RbGaPaCl₆ [P-31c, no. 163]; r²SCAN+rVV10; Pa-site μ_spin magnitude (incl. SOC) 0.86 Bohr magnetons; total spin moment (SOC included) 0.93 μB per formula unit
Sr₃EuHf₄O₁₂ [Pm, no. 6]; r2SCAN; Eu-site μ_spin magnitude (incl. SOC) 6.70 Bohr magnetons; total spin moment (SOC included) 6.98 μB per formula unit
NiRuIr₄ [Pmmm, no. 47]; r2SCAN; Ni-site μ_spin magnitude (incl. SOC) 0.00 Bohr magnetons
Na₃CeU₃Se₈ [R-3m, no. 166]; r²SCAN+rVV10; Ce-site μ_spin magnitude (incl. SOC) 0.91 Bohr magnetons; U-site μ_spin magnitude (incl. SOC) 2.33 Bohr magnetons; total spin moment (SOC included) 8.64 μB per formula unit